According to r2SCAN, CuBi with 2/12 of the Cu sublattice occupied by Au has a volume change on forming from the elements of -6.08 %, a heat of formation of 0.0682 eV/atom and an energy above competing phases of 0.082 eV/atom.